Within DFT-PBEsol, Cd2 S3 Se2 Zn3 (R3m, no. 160) (ε_[0001] = +0.8%, uniaxial) is found to have a ⟨ε⊥⟩ of -0.235 %.